Computed values

Q: What does DFT (r2SCAN) give for hydrogen at an interstitial site (H$_\text{i}$) in orthorhombic MnLiP$_{3}$O$_{9}$ (space group P2$_{1}$2$_{1}$2$_{1}$, orthorhombic)?
A: The binding energy (BE) of one additional H atom is -2.29 eV, the volume occupied by a single inserted H atom is 0.4 Å3 and the H-induced change in net cell magnetic moment (one atom added) is 1 μ_B.

Task: estimate the DFT (r2SCAN) result for hydrogen at an interstitial site (H$_\text{i}$) in double perovskite barium indium tantalate.
Answer: binding energy (BE) of one additional H atom -3.01 eV, volume occupied by a single inserted H atom 6.5 Å3 and H-induced change in net cell magnetic moment (one atom added) 1 μ_B